According to r2SCAN meta-GGA, AgSc(SeO3)2 (Pnma) has an electric field gradient (EFG) Vzz at silver nuclei of 2.29 ×10²¹ V/m², a ηQ(Ag) of 0.78, an electric field gradient (EFG) Vzz at scandium nuclei of -1.43 ×10²¹ V/m², a ηQ(Sc) of 0.02, a modulus of the scandium nuclear quadrupole coupling e²Qq/h of 7.61 MHz and a Sc NQR frequency ν_NQR (highest line) of 1.63 MHz.

At the the Bethe-Salpeter equation (on r²SCAN's bands) level, Ruddlesden-Popper CdRb2Cl4 shows a S1 exciton binding energy (BSE) of 0.952 eV, an energy offset ΔE of the lowest optically bright exciton from the lowest singlet state of 0.000 meV, an energy of the first non-dark singlet exciton relative to the lowest singlet of 0.000 meV, a total oscillator strength f_tot of the first bright exciton of 1.41 per nm³, an oscillator strength of the first bright exciton along its strongest polarization direction of 2.1 per nm³ and an energy of the lowest singlet exciton relative to the lowest triplet of 132.5 meV.

According to r2SCAN meta-GGA, monoclinic BiRh2Ca2 (C2/c, monoclinic) has an electric field gradient (EFG) Vzz at calcium nuclei of 2.55 ×10²¹ V/m², a ηQ(Ca) of 0.92, a modulus of the calcium nuclear quadrupole coupling e²Qq/h of 2.51 MHz, a Ca NQR frequency ν_NQR (highest line) of 0.490 MHz, an electric field gradient (EFG) Vzz at rhodium nuclei of -5.62 ×10²¹ V/m² and a ηQ(Rh) of 0.46.

At the HSEsol level, tetragonal Na2GeN2 (I4/mmm, tetragonal) (+1.5% (100) biaxial strain, out-of-plane dimension fixed) shows a frequency of the lowest Γ-point optical mode (negative values denote imaginary frequencies) of 98.62 cm^-1.

According to DFT-LDA, rhombohedral Ga5In2Sb7 (R3m, rhombohedral) (remark: doubtful: it includes the strain energy of another functional's geometry) has a ΔEf of -0.11 eV per atom.

At the r2SCAN meta-GGA level, tetragonal In2CuIr2FeTi2 (P-4m2, tetragonal) shows an electric field gradient (EFG) Vzz at copper nuclei of 0.07 ×10²¹ V/m², a ηQ(Cu) of 0.00, a modulus of the copper nuclear quadrupole coupling e²Qq/h of 0.389 MHz, a Cu NQR frequency ν_NQR (highest line) of 0.194 MHz, an electric field gradient (EFG) Vzz at indium nuclei of -2.54 ×10²¹ V/m² and a ηQ(In) of 0.89.

At the TM level, cubic InNiPtMg (F-43m, cubic) (P = 4 GPa) shows a density of electronic states g(E) within roughly 0.2 eV on either side of the Fermi level of 0.505 states/eV per atom and an average Fermi velocity of 6.711 10⁵ m/s.

At the r2SCAN meta-GGA level, trigonal In7Sr2 (P-3m1, trigonal) shows an interband ε2 at 3 eV of 13 and an interband ε2 at 5 eV of 3.0.

According to r2SCAN meta-GGA, orthorhombic SnIn2Pd2RhLa3 (Amm2, orthorhombic) has a bulk modulus B0 of 85 GPa.

At the GGA-PBEsol level, hexagonal GaFe3Si2 (P6/mmm, hexagonal) ((0001) in-plane biaxial strain of -1.6%) shows a total magnetic moment per atom of 0.00 μ_B/atom.

At the r2SCAN meta-GGA level, orthorhombic Ga2PtSr (Cmcm, orthorhombic) shows a volume-specific absorption cross-section σ_abs/V of a small sphere in H₂O (400–700 nm) of 25 μm²/μm³ and a volume-specific absorption cross-section σ_abs/V of a small sphere in H₂O (700–1350 nm) of 5.9 μm²/μm³.

According to GGA-PBEsol, Hf5Nb3 (Pmma) has a total magnetic moment per atom of 0.00 μ_B/atom.

According to G0W0 from r²SCAN, before the exciton, Sr2TeF2 (I4/mmm) has a theoretical QP gap Eg (G₀W₀, no e–h interaction) of 4.16 eV.

At the r²SCAN+rVV10 level, orthorhombic HfCuBa2S5 (Cmc21, orthorhombic) shows an electric field gradient (EFG) Vzz at copper nuclei of -4.09 ×10²¹ V/m², a ηQ(Cu) of 0.68, a modulus of the copper nuclear quadrupole coupling e²Qq/h of 21.8 MHz, a Cu NQR frequency ν_NQR (highest line) of 11.7 MHz, an electric field gradient (EFG) Vzz at hafnium nuclei of -14.1 ×10²¹ V/m² and a ηQ(Hf) of 0.60.

According to HSE06+SOC, electrons in MgSb2O6 (P42/mnm) has a Seebeck coefficient S at T = 300 K and doping concentration 1e+18 cm⁻³ of -344 uV/K, a Seebeck coefficient S at T = 300 K and doping concentration 1e+19 cm⁻³ of -160 uV/K and a Seebeck coefficient S at T = 300 K and doping concentration 1e+20 cm⁻³ of -45 uV/K.

According to r²SCAN+rVV10, SnO2(101) (P42/mnm) on top of MoSe2(0001) (P63/mmc) has a work of separation (WoS) of 0.492 J/m², a d_min (film–substrate) of 2.88 angstrom and a dipole potential step across the interface of 0.773 eV.

At the G0W0+BSE level, tetragonal NbLa2AsO8 (I-4m2, tetragonal) ((100) in-plane biaxial strain of +2%) (remark: doubtful) shows a binding energy of the lowest zero-momentum exciton of 1.045 eV, an energy of the first bright exciton of 6.164 eV and a n(589 nm) with excitonic effects of 1.889.

According to GGA-PBEsol, tetragonal NiCs2Br5 (I4mm, tetragonal) (remark: without LO-TO splitting) has a highest Γ-point phonon frequency of 282 cm^-1.

At the r2SCAN meta-GGA level, NdNi9In2 (P4/mbm) shows a per-atom electron population of the occupied In(5p) states of 2.5 and a mean energy of the filled indium 5p states measured from the Fermi level of -3.87 eV.

At the r2SCAN meta-GGA level, Ba2IrAu3Sn4 (P-4m2) shows a L* of 78, a color coordinate a* of 3, a CIELAB b* of 8 and a chroma (C*ab) of 8.

At the r2SCAN meta-GGA level, a tetragonal AuPdLaGe2(001) slab (P4/nmm, tetragonal) (top layer half a layer of Au, then Ge) shows a WF of 4.51 eV.

According to r2SCAN meta-GGA, orthorhombic GaV3N (Cmcm, orthorhombic) has a density of electronic states g(E) within roughly 0.4 eV on either side of the Fermi level of 0.722 states/eV per atom.

At the r²SCAN0 level, a neutral cadmium self-interstitial in trigonal CdGeTeO6 (P312, trigonal) (periodic cell with 27 atoms) shows a theoretical E_LUMO − E_HOMO of 2.500 eV.

At the GGA-PBEsol level, monoclinic SnRb2Cl2Br4 (C2/m, monoclinic) shows a static relative permittivity of 8.1.